Calculated properties

Q: What does r2SCAN+rVV10 with HSE06 band edges give for cubic Dy2O3(110) grown on tetragonal HfO2(100) (remark: 4f levels left out)?
A: The valence band offset Ev(film) − Ev(substrate) is -0.101 eV and the conduction band offset Ec(film) − Ec(substrate) is -0.914 eV.

Task: estimate the r2SCAN+rVV10 with HSE06 band edges result for monoclinic LaVO4(010) grown on tetragonal InGaP2(112) [zincblende (110)].
Answer: valence band offset Ev(film) − Ev(substrate) -3.46 eV and conduction band offset Ec(film) − Ec(substrate) -0.13 eV